[r²SCAN+U] Ca3LaMn4O12 (Pm): number of electrons in occupied 2p states per O atom = 5.0, mean energy of the filled oxygen 2p states measured from the Fermi level = -3.46 eV